Simulation summary

| formula | symmetry | system | method | remark | result |
|---|---|---|---|---|---|
| Cu5 Ni1 Pt2 | I4/mmm | +2% (100) biaxial strain | AM05 | doubtful: the average over energy may be far from the value at the Fermi level itself, and can even change the other way | electronic DOS in a window of about ±0.2 eV centered on the Fermi energy 0.756 states/eV per atom |
| Hf1 Ni1 P2 | P4/nmm | - | r²SCAN | - | bulk modulus K 169 GPa |